DFT results

Within DFT-r2SCAN, orthorhombic RbLi6B2O6F in Pnma, orthorhombic is found to have a number of electrons in occupied 2p states per F atom of 5.9 and a DOS-weighted average of E − E_VBM over occupied F 2p states of -2.66 eV.
Within r²SCAN+rVV10, a ZnGa2S4(100) [I-4]/AlInN2(010) [Pmc21] [wurtzite (10-10)] junction is found to have an ideal work of separation (W_sep) of 0.91 J m-2, a minimum distance across the interface d_min of 1.77 Å and an interfacial dipole of 1.58 eV.
Within PET-MAD-S 1.6 (machine-learned potential), tetragonal Ga2ZnV in I-4m2, tetragonal (+2.4% strain along [001], no Poisson relaxation) is found to have an E(ε) − E(0) of 5.263 meV atom⁻¹ and a uniaxial stress (tension positive) of 4.726 GPa.
tetragonal InB4P3As2 in I-4m2, tetragonal was studied in DFT-HSE06, where its calculated Eg equals 0.00 eV.
ZrHf3CN3 in Amm2 was studied in PET-OMAD-S (machine-learned potential), where its lowest zone-centre optic mode frequency (negative when imaginary) equals 119.0 1/cm.
BaSrMnWO6 in F-43m was studied in r²SCAN+U, where its crystallographic density Dx equals 6.89 g/cm^3.
Within DFT-PBEsol, VFe2Ni5 in I4/mmm (remark: doubtful; without LO-TO splitting) is found to have a top zone-centre optical mode of 307 1/cm.
orthorhombic Al5Cu2Sr in Immm, orthorhombic was studied in DFT-r2SCAN, where its unsigned quadrupole coupling constant (QCC) of Cu equals 2.73 MHz and its frequency of the uppermost Cu NQR line equals 1.37 MHz.
MoAl5 in P6322 was studied in DFT-r2SCAN (remark: metallic, and in good metals electrons carry most of the heat), where its κel at 300 K from the Wiedemann–Franz relation equals 62 W/mK, its B/G equals 1.26, its longitudinal sound velocity equals 8.07 km/s, its S-wave velocity VS equals 5.02 km/s, its Debye-averaged speed of sound equals 5.53 km/s, its Debye temperature TD equals 665 K and its minimum lattice thermal conductivity equals 1.6 W/mK.
Within r²SCAN and HSE06, berthierite (FeSb2S4) is found to have a strongest infrared line wavenumber of 108 1/cm, an IIR of the strongest band of 655 km/mol, a total infrared absorption intensity of 3521 km/mol and a max. polar LO freq. of 354 1/cm.
Within PBEsol+DMFT, Cs2KVBr6 in Fm-3m is found to have a highest long-lived on-site d-electron moment in the paramagnetic (PM) phase of 2.066 Bohr magnetons and a largest instantaneous d-shell moment m_inst of 2.297 Bohr magnetons.
Within DFT-r2SCAN, tetragonal Pt3MnLa2Si4 in P-4m2, tetragonal is found to have an elastic constant C11 of 220 GPa, an elastic constant C12 of 68.7 GPa, an elastic constant C13 of 104 GPa, an elastic constant C33 of 206 GPa, an elastic constant C44 of 80.7 GPa and an elastic constant C66 of 48.5 GPa.